DFT results

We ran r2SCAN on B2Fe2Rh5Zn (space group P4/mbm) and found that its field gradient Vzz (Fe) is 3.82 ×10²¹ V/m², its field gradient's asymmetry (Fe) is 0.92, its field gradient Vzz (Zn) is -0.06 ×10²¹ V/m², its field gradient's asymmetry (Zn) is 0.00, its quadrupole coupling size (Zn) is 0.189 MHz and its highest NQR line (Zn) is 0.057 MHz.

When F6FeNa2 (space group I4/mmm) is calculated with r²SCAN+U shifted to the HSE06 gap, the calculated onset above band gap is 0.18 eV, the onset of direct absorption at 10 per μm is 2.60 eV, the direct absorption at 589 nm is 1.5 per μm and the efficiency of an ideal solar cell 0.5 μm thick by direct absorption is 17.7 %.

When an O-on-S substitution (O_S) in Ge2P2S6 (space group Pc) (at (0.2, 0.07, 0.34) on Wyckoff site 2a, growth optimized to form this defect) is calculated with r²SCAN+rVV10 with HSE06 band edges, the formation energy with Fermi level at valence band top (charge +2) is -0.32 eV, the formation energy with Fermi level at valence band top (charge 0) is 0.51 eV, the formation energy with Fermi level at valence band top (charge -1) is 3.39 eV and the formation energy with Fermi level at valence band top (charge -2) is 4.89 eV.

When lizardite-1T (H4Mg3O9Si2) is calculated with r²SCAN+rVV10, the rms displacement at 298 K (Mg, c) is 0.093 Å, the rms displacement at 298 K (Mg, perpendicular to c) is 0.074 Å, the rms displacement at 298 K (H, c) is 0.109 Å, the rms displacement at 298 K (H, perpendicular to c) is 0.187 Å, the rms displacement at 298 K (Si, c) is 0.072 Å and the rms displacement at 298 K (Si, perpendicular to c) is 0.065 Å.

When ScMgCoPt (space group F-43m) is calculated with r2SCAN, the formation energy is -0.64 eV per atom.

When W5Rh6Pt (space group Immm) is calculated with r2SCAN, the calculated band gap is 0.00 eV.

We ran r²SCAN+rVV10 on IrLa6Te2 (space group P-62m) and found that its log moment slope with log volume is 5.49 and its hydrostatic bulk modulus is 52.6 GPa.

We ran r2SCAN on ordered Mg0.2Cd0.4Hg0.4Se (space group Imm2) and found that its mean electron effective mass is 0.07 electron masses.

We ran HSE06 on Nd5Pm3N8 (space group R-3m) (remark: 4f levels left out) and found that its calculated least direct gap is 0.59 eV.

When AlF9Sc2 (space group P-3m1) is calculated with HSE06, the calculated least direct gap is 9.03 eV and the calculated band gap with spin-orbit coupling is 8.96 eV.

We ran HSE06 on Ag6Cl14Mn3 (space group P3) and found that its sizes of the largest moments within atomic spheres (Mn) is 4.49 μB and its sizes of the largest moments within atomic spheres (Ag) is 0.16 μB.

We ran r2SCAN on Gd2(C2O4)(HPO3)2·4H2O (space group P-1) and found that its nearest neighbours (H–O) is 0.97 Å, its nearest neighbours (C–O) is 1.25 Å, its nearest neighbours (H–P) is 1.40 Å, its nearest neighbours (P–O) is 1.52 Å and its nearest neighbours (Gd–O) is 2.32 Å.

When antifluorite BBe2 is calculated with PBE+D3, the bulk modulus is 156 GPa. In experiments on it, the bulk modulus is 124 GPa (298 K, adiabatic).

When Co3Ni13 (space group Amm2) is calculated with r2SCAN, the shear modulus is 86.4 GPa, the Young's modulus is 229 GPa, the Poisson ratio is 0.33, the density is 9.24 g/cm³, the hydrostatic bulk modulus is 220 GPa and the universal anisotropy index is 0.36.

We ran r²SCAN+U on AmEuO6TiZr (space group F-43m) and found that its mean Bader basin volume (Eu) is 17.8 Å³, its mean Bader basin volume (Am) is 19.8 Å³, its mean Bader basin volume (Zr) is 9.5 Å³, its mean Bader basin volume (Ti) is 6.7 Å³ and its mean Bader basin volume (O) is 12.7 Å³.

We ran r2SCAN on Cr3AlB4 (space group Pmmm) and found that its mean phonon frequency is 473 cm-1, its Debye temperature of the mean phonon frequency is 907 K, its widest phonon gap is 60 cm-1, its zero point energy is 87.9 meV/atom and its isochoric specific heat at 298 K is 0.583 J/(g K).

When Fm-3m Cu (100) with a Pm-3m NdHg (100) overlayer is calculated with r²SCAN+rVV10, the work of separation is 2.63 J/m², the shortest distance across is 2.68 Å and the contact potential is -1.30 eV.

When CdLaPd (space group P-62m) is calculated with PBEsol, the volume is 23.0 Å³ per atom.

We ran optB86b-vdW on O5Sb2Zr (space group Cmc2_1) (remark: doubtful) and found that its hole mass (harmonic mean over directions) is 1.390 m_e.

We ran r²SCAN+U+rVV10 on Br5MnRb2 (space group I4mm) and found that its electron density of states mass is 2.9 m_e, its effective density of conduction states at 300 K is 1.2e+20 per cm³, its distance to the next conduction band of its spin is 4.00 eV, its distance to the conduction bottom of the other spin is 2.74 eV, its hole mass is 1.7 m_e and its hole density of states mass is 2.8 m_e.

When monoclinic fergusonite LuNbO4 (+4.5% isotropic strain within the (001) plane) is calculated with PBEsol (remark: doubtful), the mean in-plane stress, positive in tension is 2.147 GPa.

We ran r²SCAN+rVV10 on BiInSn2 (space group I4/mmm) and found that its volume is 29.3 Å³ per atom.

When PtS4Ti (space group P-3m1) is calculated with HSE06+D3, the density is 5.302 g/cm³, the mean distance to the nearest neighbour is 2.391 Å, the lattice constant a is 3.466 Å, the lattice constant c is 22.35 Å and the mean distance from the Ti site to its 6 nearest neighbours is 2.425 Å.

When CdMgMnTe3 (space group P3m1) is calculated with r²SCAN+rVV10, the calculated band gap is 2.05 eV.